Calculated properties

At the r2SCAN+rVV10 level, Th₄SiPTe₂ (space group #10) shows an energy of formation of -1.33 eV per atom. According to r2SCAN, CoNi4Al5 (space group P4/mmm) has a unscreened plasma energy of free electrons of 6.26 eV, a least unscreened plasma energy over polarisations of 5.43 eV, a lowest plasmon of 18.27 eV, a plasmonic quality −ε1/ε2 at 633 nm of 0.07, a sunlight absorbed by an opaque piece of 40 % and a daylight through a 10 nm film of 44 %. According to r2SCAN+SOC, Ti(AsO4)F (space group C2/c) has a valence spin splitting of 0.00 meV, a valence spin splitting coefficient α of 0.00 eV Å, a conduction spin splitting of 0.00 meV and a conduction spin splitting coefficient α of 0.00 eV Å. According to r2SCAN, CaNbN₂ (space group #166) has an interband ε2 (0.5 eV) of 0.52, an interband ε2 (0.75 eV) of 2.6, an interband ε2 (1 eV) of 2.5, an interband ε2 (1.25 eV) of 2.0, an interband ε2 (1.5 eV) of 1.8 and an interband ε2 (2 eV) of 2.5. At the r2SCAN+U level, Sr₂EuFeO₅ (space group #69) shows a volume of 14.2 Å³ per atom. According to AM05, Ta2Se3 (space group P21/m) (+1% uniaxial strain along [100]) has a density of states within about 0.2 eV of the Fermi level of 0.425 states/eV per atom. At the r2SCAN level, La₂Mg₄CoPd (space group #38) shows a magnetisation of 0.080 T and a spin polarisation at Fermi level of -13 %. At the r2SCAN level, hexagonal Y(OH)3 (space group P63/m) shows a nearest neighbours (O–H) of 0.96 Å and a nearest neighbours (Y–O) of 2.41 Å. According to r2SCAN+rVV10, PbPa₂Se₆ (space group #162) has a distance to the next valence band of 0.65 eV. At the r2SCAN+rVV10 level, C13H17BCl2N2 (space group Cc) shows a hole mass (along b) of 3.5 m_e and a hole mass (at 9° from c) of 24 m_e. At the r2SCAN+U level, LiMnGeO4 (space group Imma) shows a field gradient Vzz (Li) of 0.083 ×10²¹ V/m², a field gradient's asymmetry (Li) of 0.45, a quadrupole coupling size (Li) of 0.081 MHz, a highest NQR line (Li) of 0.042 MHz, a field gradient Vzz (Mn) of -3.29 ×10²¹ V/m² and a field gradient's asymmetry (Mn) of 0.91. According to SevenNet-l3i5 (machine-learned potential), MgHg3Se4 (space group Pc) has an energy of formation of -0.45 eV per atom. According to r2SCAN, Y₂HfCu₄Ge₄ (space group #71) has an elastic constant (C11) of 220 GPa, an elastic constant (C12) of 87.9 GPa, an elastic constant (C13) of 60.6 GPa, an elastic constant (C22) of 193 GPa, an elastic constant (C23) of 62.6 GPa and an elastic constant (C33) of 234 GPa. At the HSE06 level, RbAgCeCl₆ (space group #163) shows a calculated band gap of 2.09 eV. According to SevenNet-l3i5 (machine-learned potential), Sr₂Pt₂GaGe (space group #99) (remark: doubtful: it relaxed to a cell whose proportions differ from the given one's by over 8%) has an elastic constant C44 of 12.78 GPa, a Poisson's ratio (Hill average) of 0.342, a longitudinal speed of sound in a polycrystal of 2.626 km/s, a transverse speed of sound in a polycrystal of 1.287 km/s and an elastic Debye temperature of 145.6 K. At the r2SCAN+U level, Ba₃FeNb₂O₉ (space group #164) shows a density of 6.37 g/cm³ and an energy above competing phases of -25 meV/atom. At the r2SCAN+U level, NdVO₃ (space group #11) (remark: 4f levels left out) shows a swelling on filling with Li of 7.7 %, a mean voltage on filling with Li of -0.48 V, an energy above rivals once filled with Li of 117 meV per atom, a Li atoms taken up per formula unit of 0.5 and a mean binding energy of Li in the voids of -0.48 eV. At the r2SCAN+U level, GaCrWO₆ (space group #102) shows a field gradient Vzz (Ga) of -0.97 ×10²¹ V/m², a field gradient's asymmetry (Ga) of 0.10, a quadrupole coupling size (Ga) of 4.02 MHz, a highest NQR line (Ga) of 2.02 MHz, a field gradient Vzz (Cr) of -0.67 ×10²¹ V/m² and a field gradient's asymmetry (Cr) of 0.67. At the r2SCAN level, Mg₃MnCoNi (space group #216) shows a density of 4.30 g/cm³, an energy above competing phases of 58 meV/atom, a cohesive energy of 3.02 eV/atom and a states at Fermi level of 0.55 per eV per atom. According to r2SCAN+U, Cr₂VMoO₆ (space group #146) has a vibrational free energy (50 K) of 73 meV/atom, a vibrational free energy (100 K) of 72 meV/atom, a vibrational free energy (200 K) of 67 meV/atom, a vibrational free energy (298 K) of 54 meV/atom, a vibrational free energy (600 K) of -18 meV/atom and a vibrational free energy (1000 K) of -170 meV/atom. According to r2SCAN, TiRu₂PtAl₂ (space group #65) has an energy of formation of -0.96 eV per atom. At the r2SCAN+rVV10 level, Fr₂PbCl₆ (space group #225) shows a volume of 32.1 Å³ per atom. According to r2SCAN, a random mixed crystal of Ge₀.₉₇₃C₀.₀₂₇ (space group #227) has a mean nearest neighbour distances (Ge–Ge) of 2.45 Å and a mean nearest neighbour distances (Ge–C) of 2.11 Å. According to SevenNet-0 (machine-learned potential), Y4SiPTeSe (space group Imma) (C2/m order with 100% unlike pairs) has a bulk modulus of 67 GPa. At the r2SCAN level, SrRh₃P₃ (space group #12) shows a colour CIELAB (L*) of 76, a colour CIELAB (a*) of 1, a colour CIELAB (b*) of 3 and a colour CIELAB (C*) of 3. According to r2SCAN+U, Ni2(OH)3Cl (space group R-3m) has an energy above hull of 0.0 meV/atom and a density of 3.59 g/cm³. At the r2SCAN+rVV10 with HSE06 band edges level, Li_Zn in chalcopyrite ZnSiSb₂ shows a transition level above valence band (0/-1) of 0.01 eV and a transition level below conduction band (0/-1) of 1.16 eV. At the r2SCAN with HSE06 band edges level, Se_S in Mg₆SeS₅ (space group #12) (site 4g at 0 0.33 0) shows a transition level above valence band (+1/0) of 0.22 eV and a transition level below conduction band (+1/0) of 3.32 eV. According to r2SCAN with HSE06 band edges, interstitial Ge in 4H-Ge (space group P63/mmc) (in the growth that favours it most) (remark: further charges may be stable) has a formation energy with Fermi level in mid gap of 3.21 eV. According to r2SCAN+rVV10 with HSE06 band edges, Ni on Mo's site in 2H-MoS2 (space group P63/mmc) has a unpaired electrons (charge +1) of 1, a unpaired electrons (charge 0) of 0.00, a unpaired electrons (charge -1) of 1 and a unpaired electrons (charge -2) of 0.00. According to r2SCAN+rVV10, K₂SBr₂Cl₄ (space group #87) has a mean electron mass of 0.52 electron masses. At the r2SCAN level, BaCo₄B₄ (space group #86) shows an elastic constant (C16) of 21.3 GPa.